Simulation summary

| compound | method | remark | result |
|---|---|---|---|
| trigonal Sc2C(0001)/hexagonal ZnO(0001)A stack | r²SCAN+rVV10 | this method failed a lab check: work of separation | ideal work of separation 3.51 J/m^2 |
| monoclinic TaSb2(001)/cubic CdS(110) stack | r²SCAN+rVV10 | this method failed a lab check: work of separation | ideal work of separation 1.79 J/m^2 |
| cubic ZnS(100)/cubic BaSe(100) stack | r²SCAN+rVV10 | - | ideal work of separation 0.72 J/m^2; shortest film–substrate distance 2.42 Å; dipole potential step across the interface 1.58 eV |
| tetragonal Zr2Si(101)/hexagonal Sr(10-11) stack | r²SCAN+rVV10 | - | ideal work of separation 1.41 J/m^2; shortest film–substrate distance 3.00 Å; contact potential difference Φ(Zr2Si) − Φ(Sr) 0.79 eV |
| tetragonal ZnGeP2(110)/tetragonal AgAlS2(110) stack | r²SCAN+rVV10 | - | work of separation W_sep 0.86 J/m^2; shortest cross-interface distance d_min 2.16 Å; potential energy step across the interfacial dipole layer -0.19 eV |
| orthorhombic Sr3P4(110)/tetragonal BaTiO3(100) stack | r²SCAN+rVV10 | - | ideal work of separation 1.21 J/m^2; shortest film–substrate distance 2.39 Å; dipole potential step across the interface -0.723 eV |
| 3C-Ag(111)/tetragonal PtS(101) stack | r²SCAN+rVV10 | this method failed a lab check: work of separation | ideal work of separation 1.60 J/m^2 |
| tetragonal CaO2(001)/tetragonal SrO2(001) stack | r²SCAN+rVV10 | - | ideal work of separation 0.41 J/m^2; shortest film–substrate distance 2.47 Å; dipole potential step across the interface 0.08 eV |
| cubic K2PdCl6(110)/cubic BaSnO3(110) stack | r²SCAN+rVV10 | - | ideal work of separation 0.365 J/m^2; shortest film–substrate distance 2.42 Å; dipole potential step across the interface 0.104 eV |
| tetragonal BaTiO3(100)/monoclinic Y2Si2O7(110) stack | r²SCAN+rVV10 | - | ideal work of separation 1.36 J/m^2; shortest film–substrate distance 2.02 Å |
| R-3 Mo3Te4(11-20) on I-42m Cu2CdSiTe4(103) | r²SCAN+rVV10 | this method failed a lab check: work of separation | ideal work of separation 0.400 J/m^2 |
| I-42d ZnSnAs2(110) on P-4m2 AlGaAs2(112) [zincblende (110)], fit 3 | r²SCAN+rVV10 | - | work of separation W_sep 1.69 J/m^2; shortest cross-interface distance d_min 2.42 Å; potential energy step across the interfacial dipole layer -0.04 eV |
| CoAl(110) on Hf-ended SrHfO3(101) (orthorhombic perovskite structure) | r²SCAN+rVV10 | this method failed a lab check: a work of adhesion's change between two substrates | ideal work of separation 1.79 J/m^2; work of adhesion (capped at twice the metal surface energy) 1.79 J/m^2; contact angle θ 109 ° |
| cubic AgCl(110)/M-NdNbO4(010) stack | r²SCAN+rVV10 | - | ideal work of separation 0.627 J/m^2; shortest film–substrate distance 2.32 Å; dipole potential step across the interface 0.315 eV |
| Os(0001)/rock salt-type ZrC(001) interface | r²SCAN+rVV10 | - | ideal work of separation 3.34 J/m^2; work of adhesion (capped at twice the metal surface energy) 3.34 J/m^2; contact angle θ 94.7 °; vertical distance across the interface 1.54 Å |
| C11b TaNi2(110)/cubic CuBr(110) stack | r²SCAN+rVV10 | this method failed a lab check: work of separation | ideal work of separation 2.02 J/m^2 |
| cubic ScSb(100)/orthorhombic RuSb2(101) stack | r²SCAN+rVV10 | this method failed a lab check: work of separation | ideal work of separation 1.36 J/m^2 |
| 2L-LuBiTe3 | r²SCAN+rVV10 | this method failed a lab check: work of separation | W_sep 0.286 J/m^2 |
| orthorhombic LaOS(110)/trigonal Pr2O2Se(0001) stack | r²SCAN+rVV10 | - | ideal work of separation 0.82 J/m^2; shortest film–substrate distance 2.32 Å; dipole potential step across the interface -0.70 eV |
| cubic ZrOS(100)/cubic CaS(100) stack | r²SCAN+rVV10 | - | ideal work of separation 1.38 J/m^2; shortest film–substrate distance 2.41 Å; dipole potential step across the interface -0.0580 eV |
| t-HfO2(001)/orthorhombic GeAsSe(001) stack | r²SCAN+rVV10 | - | ideal work of separation 0.49 J/m^2; shortest film–substrate distance 2.99 Å; dipole potential step across the interface 0.78 eV |
| I-42d CuInSe2(110) on P63/mmc SrCuAs(10-12) | r²SCAN+rVV10 | - | ideal work of separation 1.19 J/m^2; shortest film–substrate distance 2.35 Å; dipole potential step across the interface 1.37 eV |
| rhombohedral GeSb2Te4(0001)/monoclinic ScAl3N4(010) [wurtzite (11-20)] stack | r²SCAN+rVV10 | - | ideal work of separation 0.48 J/m^2; shortest film–substrate distance 2.93 Å; dipole potential step across the interface 0.04 eV |
| I-42d CuAlS2(110) on Fd-3m Si(100), fit 3 | r²SCAN+rVV10 | - | ideal work of separation 0.991 J/m^2; shortest film–substrate distance 2.21 Å; dipole potential step across the interface -0.0281 eV |
| I41/amd Sn(100) on Fm-3m PoO2(111) | r²SCAN+rVV10 | this method failed a lab check: work of separation | ideal work of separation 0.697 J/m^2 |
| cubic CaO(100)/orthorhombic Sr2PdO3(001) stack | r²SCAN+rVV10 | - | ideal work of separation 1.21 J/m^2; shortest film–substrate distance 2.32 Å; dipole potential step across the interface 0.563 eV |
| cubic BP(110)/cubic CsCl(110) stack | r²SCAN+rVV10 | - | ideal work of separation 0.249 J/m^2; shortest film–substrate distance 3.53 Å; dipole potential step across the interface 0.597 eV |
| tetragonal InGaP2(112) [zincblende (110)]/tetragonal ZnF2(100) stack | r²SCAN+rVV10 | - | ideal work of separation 0.89 J/m^2; shortest film–substrate distance 1.90 Å; dipole potential step across the interface -1.06 eV |
| trigonal Ni2In3(0001)/hexagonal Na3As(0001) stack | r²SCAN+rVV10 | this method failed a lab check: work of separation | ideal work of separation 0.83 J/m^2 |
| D0a Cu3Al(100)/m-LaVO4(011) stack | r²SCAN+rVV10 | this method failed a lab check: work of separation | ideal work of separation 0.708 J/m^2 |
| tetragonal CdSnP2(110)/tetragonal AlInP2(112) [zincblende (110)] stack, coincidence cell 3 | r²SCAN+rVV10 | - | work of separation W_sep 1.78 J/m^2; shortest cross-interface distance d_min 2.34 Å; potential energy step across the interfacial dipole layer 0.00 eV |
| Cr(110)/orthorhombic perovskite-type LaScO3(001) interface | r²SCAN+rVV10 | this method failed a lab check: a work of adhesion's change between two substrates | ideal work of separation 2.06 J/m^2; work of adhesion (capped at twice the metal surface energy) 2.06 J/m^2; contact angle θ 110 ° |